When K diffusing interstitially in AlN (wurtzite, q=+1) is calculated with RPA+ on HSE06's orbitals (remark: r2SCAN's barrier changed by +0.34 eV from the smaller supercell to the larger, so it may not be converged in the cell's size; r2SCAN's value in the smaller cell, where this and the later corrections are taken, differs from the larger cell's by 0.35 eV; this method missed its lab check), the migration energy within the (0 0 1) plane is 1.03 eV.

When Br diffusing interstitially in TiO₂ (space group P4₂/mnm) (rutile, q=-1) is calculated with r2SCAN meta-GGA (remark: In r2SCAN another form that isn't compact lies up to 0.2 eV below the one that the barrier counts from; The lowest form's or the saddle's largest moves, in the smaller cell and then in HSE06, add up to over 0.8 Å, so HSE06's value is less sure), the migration barrier for 3D diffusion is 1.37 eV.

When migration of the F_{O}–V_{O} pair in La₂O₃ (space group P3̄m1) (hexagonal, q=+3) is calculated with HSE06 hybrid DFT (remark: The guest and the vacancy have formal charges of one sign, so they may repel, and be kept together only by the definition), the migration barrier within the (0 0 1) plane is 0.56 eV and the highest transition-state energy among solute hops is 0.46 eV.

We ran RPA+ on r²SCAN's orbitals on Co diffusing interstitially in AlAs (zinc-blende, q=+1, unpaired electrons: 2) and found that its activation energy for 3D migration is 0.77 eV.

We ran RPA+ on HSE06's orbitals on C diffusing interstitially in GeO₂ (α-quartz, q=0) (remark: this method missed its lab check) and found that its Em along [0 0 1] is 2.99 eV.

When Mo diffusing interstitially in ZrSiO₄ (space group I4₁/amd) (zircon-type, q=+6) is calculated with r2SCAN meta-GGA, the Em along [0 0 1] is 1.39 eV and the migration barrier ΔEm in all three dimensions (upper limit) is 3.39 eV.

When K diffusing interstitially in ZnTe (space group F4̄3m) (zinc-blende, q=+1) is calculated with HSE06 hybrid DFT (remark: The lowest form's or the saddle's largest moves, in the smaller cell and then in HSE06, add up to over 0.8 Å, so HSE06's value is less sure), the migration barrier for 3D diffusion is 1.07 eV.

When Ni diffusing interstitially in ordered In₀.₅Ga₀.₅As (ordered zinc-blende, q=0) is calculated with HSE06 hybrid DFT, the activation energy for 3D migration is 0.52 eV.